the Pt-Ag-Zn compound PtAg2Zn5 (space group I4/mmm, tetragonal) was studied in r²SCAN, where its K0 equals 124 GPa.
Within r2SCAN+U, Y2MnFeO6 (space group P21/c) is found to have a K0 of 179 GPa.
Within r²SCAN, VB (vanadium boride) (space group I41/amd, tetragonal) is found to have a K0 of 289 GPa.
the Ca-Pd-Cu compound CaPd4Cu2 (space group I4/mmm, tetragonal) was studied in r²SCAN, where its K0 equals 128 GPa.